Mg₂NiSn₂ (space group C2/m) by r2SCAN => electrons per atom (filled shells, Ni 3d) 9.0, band centre from the Fermi level (filled shells, Ni 3d) -1.90 eV, electrons per atom (filled shells, Sn 5s) 1.6, band centre from the Fermi level (filled shells, Sn 5s) -7.68 eV, electrons per atom (filled shells, Sn 5p) 3.4, band centre from the Fermi level (filled shells, Sn 5p) -3.12 eV
orthorhombic gadolinium molybdate, T = 300 K by r2SCAN => lattice thermal conductivity (a) 0.89 W/(m K), lattice thermal conductivity (b) 0.87 W/(m K), lattice thermal conductivity (c) 0.73 W/(m K)
In₃AsS₃ (space group Cm), +3% [001] uniaxial strain by AM05 => energy relative to the unstrained cell 3.566 meV/atom, uniaxial stress, positive in tension 1.335 GPa
CeCuS₂ (space group P2₁/c) by r2SCAN => gap slope with pressure -24.0 meV/GPa, calculated gap slope with log volume 1.74 eV, calculated least direct gap slope with log volume 0.85 eV, log moment slope with log volume 0.15, hydrostatic bulk modulus 72.7 GPa
alpha-GeTe (space group R3m), Y on Ge's site by r²SCAN+rVV10 with HSE06 band edges (remark: further charges may be stable) => transition level above valence band (+1/0) 0.72 eV, transition level below conduction band (+1/0) 0.00 eV
La₂Au₃Ga₄Al (space group P4̄m2) by r2SCAN => volume 20.6 Å³ per atom
Cd5TeS4 (space group I-4) by HSE06 => calculated least direct gap 1.87 eV [experiment: CdS0.8Te0.2 (alloy, wurtzite, P63mc): optical gap = 2.0 eV (film, direct allowed transition, optical transmission)]
C₂H₆Hg (space group P2₁/c), +1.12% shear, axes [001] and [010] by HLE17 (remark: doubtful) => hole mass (harmonic mean over directions) 3.204 m_e
NaLi₂NpI₆ (space group R3) by r²SCAN+rVV10 => cohesive energy 3.18 eV/atom, density 4.86 g/cm³, formation energy with spin-orbit coupling -1.340 eV/atom
Fm-3m MgO(100) on Fd-3m ZnAl2O4(100) by r²SCAN+rVV10 with HSE06 band edges => valence offset (film less substrate) 1.63 eV, conduction offset (film less substrate) 2.28 eV
Mg₁₄NiMnO₁₆ (space group P4/mmm), T = 600 K by r²SCAN+U => frequency below which heat is carried in 100 nm grains (50%) 142 cm-1, frequency below which heat is carried in 100 nm grains (90%) 375 cm-1
F-43m GaN(110) on P4mm BaTiO3(110) by r²SCAN+rVV10 with HSE06 band edges => valence offset (film less substrate) 1.63 eV, conduction offset (film less substrate) 1.35 eV